According to DFT (r2SCAN), Sr2PdIn7 [P-4m2] has an average Bader volume of Sr of 22.0 Å3, an average Bader volume of Pd of 26.7 Å3 and an average Bader volume of In of 29.0 Å3.

According to DFT (r2SCAN), SrNi5P2 [Immm] has an average Bader volume of Sr of 16.3 Å3, an average Bader volume of Ni of 12.6 Å3 and an average Bader volume of P of 14.7 Å3.

According to DFT (r2SCAN), LaIrGe3 [I4mm] has an average Bader volume of La of 21.6 Å3, an average Bader volume of Ir of 23.3 Å3 and an average Bader volume of Ge of 18.4 Å3.

At the DFT (r2SCAN) level, La4RuIr [Cmmm] shows an average Bader volume of La of 30.5 Å3, an average Bader volume of Ru of 36.6 Å3 and an average Bader volume of Ir of 38.7 Å3.